Calculated properties

With r2SCAN+rVV10 shifted to the HSE06 gap, we obtain for KNa3Au2Sb2 [Pm] a refractive index along the b axis at 589 nm of 2.92, an index of refraction at 589 nm along a principal axis tilted 34° from a of 3.10 and a refractive index (589 nm, 47° from c) of 5.45.
With DFT-r2SCAN, we obtain for tetragonal Sc5Mg2Ni2Au [P4/mbm] a C_abs/V of a small sphere in water (400–700 nm) of 22 μm²/μm³ and a C_abs/V of a small sphere in water (700–1350 nm) of 6.3 μm²/μm³.
With DFT-r2SCAN, we obtain for a (211) slab of cubic La4Os6O19 [I23] (top layer O, then O, Os, Os (out of OsO) and 3 O and, on the other side, top layer O (out of OsO), then O, LaO3 and OsO) an average surface energy of 1.41 J/m² and an azimuthally averaged mean surface stress (tensile > 0) of 1.5 N/m.
With r2SCAN+rVV10, we obtain for alpha-PbO2 [Pbcn] (remark: only rough, in a semimetal) a plasma frequency anisotropy ωp,mid/ωp,max along the principal axes of 0.96.
With r2SCAN+D4, we obtain for MgAt2 [P42/nmc] a volume per atom of 44.0 Å3/atom.
With DFT-r2SCAN, we obtain for the Mössbauer signal from 121Sb nuclei in tetragonal La2Pd3AuSb4 [P-4m2] a mean isomer shift δ with respect to InSb of 0.56 mm/s.
With DFT-PBEsol, we obtain for rhombohedral zinc tantalate [R3] an elastic shear modulus of 63 GPa and a modulus of elasticity of 166 GPa.
With DFT-r2SCAN, we obtain for orthorhombic Mg5Rh6Al [Immm] a Rh 4d partial density of states at the Fermi level per eV per Rh atom of 0.50 and an Al 3p partial density of states at the Fermi level per eV per Al atom of 0.36.